First-principles data

| Formula | Space group | Method | Remark | Result |
|---|---|---|---|---|
| MgCd4Zn3O8 | Pm, #6 | PBEsol | - | unit cell volume 222.5 Å³; number of formula units Z 1 |
| WRh8 | I4/mmm | PBEsol | - | volume of the unit cell (18 atoms) 246.6 Å³ |
| titanium(II) fluoride | Amm2, #38 | r2SCAN+U | - | conventional cell volume (Z = 6) 209.3 Å³ |
| Li3Ge | Fm-3m, #225 | PBEsol | doubtful | volume of the unit cell (Z = 4) 233.5 Å³; volume per atom 14.60 Å³ |
| SnPb4S5 | R-3m | PBEsol | - | unit cell volume (hexagonal axes, 30 atoms) 759.1 Å³ |
| delta-dierbium trisulfide | - | vdW-DF-cx | - | volume of the conventional unit cell (30 atoms) 675.3 Å³ |
| Li2Se2 | P-1 | HSE06 | - | unit cell volume (4 atoms) 84.12 Å³; volume per atom 21.03 Å³ |
| Ca2Ce3NpN6 | C2/m, #12 | r2SCAN | - | conventional cell volume 379.9 Å³; number of atoms in the cell 24 |
| B2 rhodium aluminide | - | MS2 | - | conventional cell volume (Z = 1) 26.27 Å³ |
| cubic perovskite barium lead oxide | - | LDA | - | volume of the conventional unit cell (5 atoms) 76.86 Å³ |
| TiPdIn | P63/mmc | PBE | - | unit cell volume 105.8 Å³; number of atoms in the cell 6 |
| Co2ZnGe | P4/mmm, #123 | r2SCAN | - | cell volume 45.92 Å³; number of formula units Z 1; volume per atom 11.48 Å³ |
| WPd2 | Immm, #71 | r2SCAN | - | volume of the conventional unit cell (Z = 2) 88.98 Å³ |
| La4ZnAl2 | R-3m | r2SCAN | - | cell volume (hexagonal axes, 21 atoms) 639.4 Å³ |
| BaSeBr | Immm, #71 | HSE06 | - | cell volume V 445.8 Å³; number of formula units Z 4 |
| ZnVF5 | C2/c, #15 | PBEsol | - | volume of the conventional unit cell 348.8 Å³; number of formula units Z 4; volume per atom 12.46 Å³ |
| cubic gallium(III) antimonide | - | WC | - | unit cell volume (Z = 4) 233.3 Å³ |
| CaCu3Ga2Nb2O12 | Pn-3 | r2SCAN | - | cell volume 414.8 Å³; number of formula units Z 2; volume per atom 10.37 Å³ |
| zinc-blende ZnSe | F-43m | PET-OMat-S (machine-learned potential) | - | unit cell volume (8 atoms) 189.1 Å³; volume per atom 23.63 Å³ |
| Fr4CuBr3 | Cmmm, #65 | PBEsol | - | unit cell volume 781.9 Å³; number of formula units Z 2 |
| Mg15O14 | P4/mmm, #123 | r2SCAN | - | cell volume 303.3 Å³; number of atoms in the cell 29; volume per atom 10.46 Å³ |
| Ta8Ru | I4/mmm, #139 | r2SCAN+rVV10 | - | unit cell volume (Z = 2) 311.2 Å³ |
| Hg3S2Se | Pmn21 | LDA | - | cell volume (Z = 2) 310.2 Å³ |
| CuPt-ordered Ga2PAs | - | r2SCAN | - | unit cell volume (hexagonal axes) 257.4 Å³; number of formula units Z 3 |